Computed values

r2SCAN+rVV10 gives CsRbCu2Se2 [#11] an E above hull of 1 meV/atom, a cohesive energy (E_coh) of 3.36 eV per atom and a crystal density of 4.15 g/cm3.
PET-OMat-S (machine-learned potential) predicts that Fe5Al4Si [#123] ((110)-plane biaxial strain: +3%) has a lowest zone-center optical phonon frequency (negative if imaginary) of 85.52 cm⁻¹.
mTASK predicts that Ag4Au4Al [Cm] has an electronic DOS in a window of about ±0.2 eV centered on the Fermi energy of 0.252 states/eV per atom.
r²SCAN gives SrPdAl2 [#63] (remark: metallic, and in good metals electrons carry most of the heat) a ratio of bulk to shear moduli (K/G) of 1.65, a longitudinal speed of sound of 4.75 km/s, a speed of sound (transverse waves) of 2.75 km/s, a Debye velocity of 3.05 km/s, a Debye temp. of 322 K and a theoretical minimum κL of 0.72 W m-1 K-1.
HSE06 gives Sr2CrSbO6 [#14] a computed bandgap of 3.4 eV.
optPBE-vdW gives NiAlSb [#216] a lowest zone-center optical phonon frequency (negative if imaginary) of 187.9 cm⁻¹.
mBEEF predicts that Sc3Ir2In3 [#189] has an electronic DOS in a window of about ±0.2 eV centered on the Fermi energy of 0.599 states/eV per atom.
r2SCAN+rVV10 predicts that K2SiS3 [#2] has a main component Vzz of the EFG tensor at Si of -3.58 ×10²¹ V/m² and an EFG asymmetry parameter η at the Si site of 0.76.
HSE06 gives the (10-1) surface of Ag2Cr2O7 [#2] (outermost layer O, subsurface O and CrO, from the bulk band edges) a conduction band minimum below the vacuum level of 5.7 eV.
r2SCAN+SOC gives negative charge carriers (e⁻) in InS [#194] a thermoelectric power at 300 K and a carrier density of 1e+18 cm⁻³ of -279 μV/K, a thermoelectric power at 300 K and a carrier density of 1e+19 cm⁻³ of -111 μV/K and a thermoelectric power at 300 K and a carrier density of 1e+20 cm⁻³ of -33 μV/K.
r2SCAN+U predicts that K3Co2F7 [#5] has a V/N of 15 Å³ per atom.
r2SCAN+rVV10 predicts that La4PS3 [#139] has an electronic density of states at the Fermi level N(EF) of 0.46 per eV per atom.
r²SCAN gives TiV2Ir5 [#55] a magnitude of the V spin magnetic moment with spin-orbit coupling of 0.46 μB and a total spin magnetic moment with spin-orbit coupling of 0.81 μB per formula unit.
r2SCAN+SOC predicts that Ti4FeRu5 [#123] has an anisotropy constant K of -0.76 MJ/m³ and a magneto-crystalline anisotropy energy E_MCA of -0.67 meV per magnetic atom.
r²SCAN predicts that K2B2S7 [#15] has a ratio of bulk to shear moduli (K/G) of 1.92, a longitudinal speed of sound of 4.03 km/s, a speed of sound (transverse waves) of 2.23 km/s, a Debye velocity of 2.49 km/s, a Debye temp. of 260 K and a theoretical minimum κL of 0.58 W m-1 K-1.
r²SCAN gives Ni6GaSi [#123] a shear modulus μ of 109 GPa, an E-modulus of 280 GPa, a Poisson ratio of 0.29, a crystal density of 8.70 g/cm3, a bulk modulus of 220 GPa and an AU of 0.42.